Simulation summary

* AuSn with 1/10 substitution of Au atoms by Ni: r2SCAN volume change on forming from the elements 0.495 %, heat of formation -0.195 eV/atom, energy above competing phases 0.0062 eV/atom
* NbMnGe (Pnma): r2SCAN energy above hull 16 meV/atom, cohesive energy 4.93 eV/atom, states at Fermi level 0.51 per eV per atom, unenhanced Sommerfeld coefficient 3.60 mJ/(mol K²), density 8.10 g/cm³
* Ta2V2Si4Sb3P (I4mm): PBEsol+DMFT electronic heat capacity coefficient γ 9.32 mJ/(mol K²)
* Np<sub>2</sub>PdNaSe<sub>4</sub> (Cmcm): r2SCAN energy above hull 53 meV/atom, cohesive energy 4.51 eV/atom, states at Fermi level 0.43 per eV per atom, unenhanced Sommerfeld coefficient 8.00 mJ/(mol K²), density 7.43 g/cm³, formation energy with spin-orbit coupling -1.470 eV/atom